| formula | symmetry | method | result |
|---|---|---|---|
| rhombohedral ordered In0.5Ga0.5AlSe3 | #146 | DFT-PBEsol | cell volume (hexagonal axes) 652.4 Å³; number of atoms in the cell 30 |
| monoclinic K3Ni2O4 | #11 | r2SCAN+U | cell volume 287.1 Å³; number of formula units Z 2 |
| Cs2AgBiBr6 double perovskite | - | DFT-PBEsol | volume of the unit cell 1403 Å³; number of formula units Z 4 |
| hexagonal YHg2 | #191 | DFT (r2SCAN) | cell volume V (Z = 1) 71.52 Å³ |
| RuSi2 | P4/mmm | DFT (LDA) | unit cell volume (3 atoms) 42.14 Å³ |
| Ni2CuIn4 | R-3m | vdW-DF3-opt2 | unit-cell volume (hexagonal axes, 21 atoms) 393.2 Å³ |
| monoclinic NaFe(SeO4)2 | #12 | r2SCAN+U | unit cell volume 320.6 Å³; number of formula units Z 2 |
| VPtTe4 | P2/m | PBE+D3(BJ) | conventional cell volume (6 atoms) 147.4 Å³ |